crystal & space group & theory & volume-specific absorption cross-section σ$_{abs}$/V of a small sphere in H₂O (400–700 nm) [μm²/μm³] & volume-specific absorption cross-section σ$_{abs}$/V of a small sphere in H₂O (700–1350 nm) [μm²/μm³] \\
\hline
SrCuAgAs2 & P4/nmm & DFT-r2SCAN & 16 & 9.2 \\
Ba2YHfO6 & Fm-3m & DFT-r2SCAN & 0.93 & 4.6 \\
Pt$_5$Be$_4$Zn & P4/mmm, no. 123 & DFT-r2SCAN & 18 & 5.4 \\
Pt5B2 & C2/c & DFT-r2SCAN & 18 & 5.9 \\
Ti$_4$Ni$_4$Ge$_7$ & I4/mmm, no. 139 & DFT-r2SCAN & 13 & 5.1 \\
HfCo4In & F-43m & DFT-r2SCAN & 13 & 3.5 \\
IrPdZnGa & P4mm, no. 99 & DFT-r2SCAN & 19 & 6.8 \\
NbCo4Ga3 & R-3m & DFT-r2SCAN & 9.7 & 3.9 \\